InGaAl2P4 (I-42m, tetragonal)
functional: HSE06
calculated least direct gap: 2.43 eV

Ge2ZrHfO6 (P4/mmm, tetragonal)
functional: HSE06@PBE
calculated smallest direct gap: 2.757 eV